| compound | space group | functional | remark | result |
|---|---|---|---|---|
| ScNa2F5 | Cmcm | r2SCAN meta-GGA | - | cell volume (32 atoms) 497.6 Å³ |
| La2SbI2 | P-3m1 | r²SCAN+D4 | - | unit cell volume (5 atoms) 199.8 Å³ |
| AuAgCd2 | Fm-3m | PET-OMat-S (machine-learned potential) | - | unit cell volume (Z = 4) 311.7 Å³; volume per atom 19.48 Å³ |
| Ru2Ni7La3 | R-3m | r2SCAN meta-GGA | - | unit-cell volume (hexagonal axes, Z = 3) 560.5 Å³ |
| AuHgSn8 | C222 | PET-MAD-S 1.6 (machine-learned potential) | - | unit cell volume (Z = 2) 528.7 Å³; volume per atom 26.44 Å³ |
| Cu5AgPt2 | P4/mmm | DFT (PBEsol) | - | unit cell volume (8 atoms) 103.8 Å³ |
| 1T-Ta2CS2 | P-3m1 | r2SCAN meta-GGA | - | unit-cell volume 83.10 Å³; number of formula units Z 1; volume per atom 16.62 Å³ |
| CdAg2F6 | P-1 | r2SCAN meta-GGA | - | unit cell volume (Z = 1) 121.7 Å³ |
| AlGaSc2N4 | P3m1 | MACE-MPA-0 (machine-learned potential) | - | unit-cell volume 204.5 Å³; number of formula units Z 2; volume per atom 12.78 Å³ |
| Fe7Pb7F34 | P-1 | r²SCAN+U | - | unit-cell volume 684.0 Å³; number of atoms in the cell 48; volume per atom 14.25 Å³ |
| Mn2BaSbAs | I4mm | HSE06 hybrid DFT | not the ground state; doubtful: it relaxed to a cell whose proportions differ from the given one's by over 8% | volume of the unit cell 273.3 Å³; number of formula units Z 2 |
| Ta5C3S4 | P3m1 | DFT (PBE) | - | unit cell volume 197.2 Å³; number of atoms in the cell 12 |
| Li5B4 | P-3m1 | r2SCAN meta-GGA | - | conventional cell volume (9 atoms) 113.5 Å³ |
| AlIn2P3 | I-4m2 | DFT (PBEsol) | - | unit cell volume 283.2 Å³; number of atoms in the cell 12 |
| TiBaSi3O9 | P-6c2 | PET-OMat-S (machine-learned potential) | - | conventional cell volume 387.6 Å³; number of atoms in the cell 28 |
| AuCeOS | Cmme | r2SCAN meta-GGA | - | unit cell volume (Z = 4) 299.7 Å³ |
| Bi23Ge2AsO40 | P1 | r²SCANh | - | unit cell volume 1049 Å³; number of atoms in the cell 66 |
| HfZr2NbN4 | P-6m2 | DFT-LDA | - | conventional cell volume (8 atoms) 88.84 Å³ |
| V3ZrO9 | Cc | r²SCAN+U | - | conventional cell volume 884.0 Å³; number of formula units Z 4 |
| BiInF6 | R-3 | sX-LDA | doubtful: it relaxed to a cell whose proportions differ from the given one's by over 8% | volume of the unit cell (hexagonal axes) 440.1 Å³; number of atoms in the cell 24 |
| delta-MoN | P63mc | SevenNet-l3i5 (machine-learned potential) | - | conventional cell volume 164.1 Å³; number of atoms in the cell 16 |
| In4PAs2Sb | I-42m | GFN1-xTB (tight binding) | - | cell volume V (16 atoms) 465.0 Å³ |
| CoK2F4 | Fmmm | PBE+U | - | cell volume V 445.4 Å³; number of atoms in the cell 28 |
| Ir2Ti2SiGe | Pmn21 | r2SCAN meta-GGA | - | conventional cell volume 178.2 Å³; number of formula units Z 2 |